DFT results

r2SCAN+rVV10 predicts that Ag₀.₂Si₀.₂₄S₀.₅₆ glass (remark: a learned potential made the glass; this method failed its lab check; its conductivities tend to be low) has a Allen-Feldman thermal conductivity (600 K) of 0.285 W/(m K).

r2SCAN+rVV10 predicts that HfYOxNy glass (Hf:Y = 70:30, O:N = 60:40) (remark: a learned potential made the glass; this method failed its lab check; its conductivities tend to be low) has a Allen-Feldman thermal conductivity (600 K) of 0.905 W/(m K).